Calculated properties

Formula  Symmetry  Functional  Allen-Dynes logarithmic average frequency ω_ln calculated with the r2SCAN functional [meV]  Twice the first moment of the Eliashberg function α²F(ω) in r2SCAN [meV²]
YB₁₂  Fm3̄m, cubic  r2SCAN  44.5  1097
BiThTe  P4/nmm, tetragonal  r2SCAN  9.2  33